Ni3RhZn4 (Pmmm, #47) / r²SCAN / modulus of elasticity in shear 72 GPa / elastic modulus 190 GPa
ErNi4B (P6/mmm, #191) / r²SCAN / modulus of elasticity in shear 86.1 GPa / elastic modulus 223 GPa / ν 0.29 / density ρ 9.57 g/cm^3 / B 180 GPa / universal elastic anisotropy (AU) 0.05
C10H8CuN2O6PV (P-1) / r2SCAN+rVV10 / modulus of elasticity in shear 9.2 GPa / elastic modulus 24.3 GPa / ν 0.32 / density ρ 2.18 g/cm^3 / B 20.0 GPa / universal elastic anisotropy (AU) 3.2
Ba2HfTiO6 (P4mm, #99) / r²SCAN / modulus of elasticity in shear 101 GPa / elastic modulus 249 GPa / ν 0.23 / density ρ 7.19 g/cm^3 / B 152 GPa / universal elastic anisotropy (AU) 0.09
AlSiSe (R-3m, #166) / r²SCAN / modulus of elasticity in shear 19 GPa / elastic modulus 46 GPa
CoPt5As (P4/mmm, #123) / r²SCAN / modulus of elasticity in shear 75.7 GPa / elastic modulus 203 GPa / ν 0.34 / density ρ 16.9 g/cm^3 / B 216 GPa / universal elastic anisotropy (AU) 0.41
Ru3Si (P4/mmm, #123) / r²SCAN / modulus of elasticity in shear 183 GPa / elastic modulus 458 GPa
NaPmPt4 (F-43m, #216) / r²SCAN / modulus of elasticity in shear 69.5 GPa / elastic modulus 182 GPa / ν 0.31 / density ρ 14.3 g/cm^3 / B 158 GPa / universal elastic anisotropy (AU) 0.21
MnCo3P4 (Pm) / r²SCAN / modulus of elasticity in shear 135 GPa / elastic modulus 328 GPa / ν 0.22 / density ρ 6.51 g/cm^3 / B 192 GPa / universal elastic anisotropy (AU) 0.10
Ti2Ga3Al3 (Pmmm) / r²SCAN / modulus of elasticity in shear 60.3 GPa / elastic modulus 154 GPa / ν 0.27 / density ρ 5.24 g/cm^3 / B 113 GPa / universal elastic anisotropy (AU) 0.06
GaTi3N4 (Pm-3m, #221) / r2SCAN+rVV10 / modulus of elasticity in shear 154 GPa / elastic modulus 388 GPa
Sr2BiFeO6 (P21/c) / r2SCAN+U / modulus of elasticity in shear 71.8 GPa / elastic modulus 185 GPa / ν 0.29 / density ρ 6.72 g/cm^3 / B 146 GPa / universal elastic anisotropy (AU) 0.08
Cr3MnB4 (Pmm2, #25) / r²SCAN / modulus of elasticity in shear 223 GPa / elastic modulus 525 GPa / ν 0.18 / density ρ 6.35 g/cm^3 / B 270 GPa / universal elastic anisotropy (AU) 0.08
MnPd3Zn2 (P2/m, #10) / r²SCAN / modulus of elasticity in shear 60 GPa / elastic modulus 158 GPa
C2H5Cl (P21/c, #14) / r2SCAN+rVV10 / modulus of elasticity in shear 4.7 GPa / elastic modulus 11.9 GPa / ν 0.28 / density ρ 1.34 g/cm^3 / B 8.9 GPa / universal elastic anisotropy (AU) 0.97
PrZn11 (I41/amd, #141) / r²SCAN / modulus of elasticity in shear 58.1 GPa / elastic modulus 145 GPa / ν 0.24 / density ρ 7.65 g/cm^3 / B 94.2 GPa / universal elastic anisotropy (AU) 0.04; vs expt.: density = 7.35 g/cm³ (BaCd11 type, X-ray density, X-ray powder diffraction)
Al4Sb3As (I-42m) / r²SCAN / modulus of elasticity in shear 35 GPa / elastic modulus 88 GPa
Ba6Ag2In (Immm, #71) / r²SCAN / modulus of elasticity in shear 9.3 GPa / elastic modulus 23.2 GPa / ν 0.25 / density ρ 4.79 g/cm^3 / B 15.3 GPa / universal elastic anisotropy (AU) 0.09
Sr2ZnGa3Al4 (P-4m2, #115) / r²SCAN / modulus of elasticity in shear 35.0 GPa / elastic modulus 88.0 GPa / ν 0.26 / density ρ 4.42 g/cm^3 / B 60.1 GPa / universal elastic anisotropy (AU) 0.15
Mg3Ni3MnO8 (R-3m, #166) / r2SCAN+U / modulus of elasticity in shear 104 GPa / elastic modulus 259 GPa / ν 0.24 / density ρ 4.92 g/cm^3 / B 167 GPa / universal elastic anisotropy (AU) 0.01
C12H16AuNS (P-1, #2) / r2SCAN+rVV10 / modulus of elasticity in shear 5.4 GPa / elastic modulus 13.9 GPa / ν 0.29 / density ρ 2.25 g/cm^3 / B 10.7 GPa / universal elastic anisotropy (AU) 4.0
Ti4Ni2Ga5 (P2/m) / r²SCAN / modulus of elasticity in shear 72.2 GPa / elastic modulus 183 GPa / ν 0.27 / density ρ 6.70 g/cm^3 / B 129 GPa / universal elastic anisotropy (AU) 0.31
Ta3Ir5 (Cmmm, #65) / r²SCAN / modulus of elasticity in shear 151 GPa / elastic modulus 391 GPa / ν 0.29 / density ρ 20.2 g/cm^3 / B 310 GPa / universal elastic anisotropy (AU) 0.36
Y4Rh7As6 (Im-3m, #229) / r²SCAN / modulus of elasticity in shear 64.0 GPa / elastic modulus 168 GPa / ν 0.31 / density ρ 8.67 g/cm^3 / B 148 GPa / universal elastic anisotropy (AU) 0.23
Be15Ge16AsP32 (P-4, #81) / r²SCAN / modulus of elasticity in shear 47 GPa / elastic modulus 120 GPa
Mg4Pd7Si6 (Im-3m, #229) / r²SCAN / modulus of elasticity in shear 72.1 GPa / elastic modulus 182 GPa / ν 0.26 / density ρ 6.44 g/cm^3 / B 127 GPa / universal elastic anisotropy (AU) 0.01
V3WFe2 (Cmmm, #65) / r²SCAN / modulus of elasticity in shear 94.8 GPa / elastic modulus 238 GPa / ν 0.25 / density ρ 9.35 g/cm^3 / B 161 GPa / universal elastic anisotropy (AU) 0.07
Y2Zn6Ge3 (P-62m, #189) / r²SCAN / modulus of elasticity in shear 55.5 GPa / elastic modulus 138 GPa / ν 0.24 / density ρ 6.68 g/cm^3 / B 88.9 GPa / universal elastic anisotropy (AU) 0.01
Mn9Rh2Te9 (P-3, #147) / r²SCAN / modulus of elasticity in shear 24 GPa / elastic modulus 65 GPa
TiFeRuGa (I-4m2, #119) / r²SCAN / modulus of elasticity in shear 93.7 GPa / elastic modulus 239 GPa / ν 0.28 / density ρ 8.51 g/cm^3 / B 177 GPa / universal elastic anisotropy (AU) 0.20
CaMgZnIn (F-43m, #216) / r²SCAN / modulus of elasticity in shear 24.7 GPa / elastic modulus 62.5 GPa / ν 0.27 / density ρ 4.48 g/cm^3 / B 44.5 GPa / universal elastic anisotropy (AU) 1.5
Ca2IrN2 (I4/mmm, #139) / r²SCAN / modulus of elasticity in shear 55.5 GPa / elastic modulus 139 GPa / ν 0.25 / density ρ 6.21 g/cm^3 / B 88.6 GPa / universal elastic anisotropy (AU) 0.51